Simulation summary

## TaVMoRu (P4mm)
optB88-vdW results
conventional cell volume (Z = 1): 60.91 Å³

## Nb2ZrTaW4Si4 (Amm2)
HSE results
conventional cell volume: 370.1 Å³
number of formula units Z: 2

## 3C-barium ruthenate
GGA-PBEsol results
conventional cell volume: 62.66 Å³
number of formula units Z: 1

## In2AlN2As (Cm)
GGA-PBEsol results
conventional cell volume (12 atoms): 201.0 Å³

## HgNi2I6 (P-31m)
r2SCAN+U+rVV10 results
conventional cell volume (Z = 1): 290.6 Å³

## Ag3TiAl4 (P4/mmm)
TM results
conventional cell volume (8 atoms): 128.2 Å³
volume per atom: 16.03 Å³

## TaNb2Mo3 (P4/mmm)
MS-B86bl results
conventional cell volume (6 atoms): 99.25 Å³

## SrMoTeO6 (P312)
MS-PBEl results
conventional cell volume (9 atoms): 138.1 Å³

## SrCaCu4Al6 (P6/mmm)
GGA-PBEsol results
conventional cell volume: 206.6 Å³
number of atoms in the cell: 12

## In2V2O7 (Fd-3m)
r²SCAN results
conventional cell volume (88 atoms): 953.0 Å³

## Ba2N2Cl (C2/c)
GGA-PBEsol results
conventional cell volume (20 atoms): 452.2 Å³

## Tl4TiO4 (P-1)
r²SCAN results
conventional cell volume: 740.5 Å³
number of atoms in the cell: 36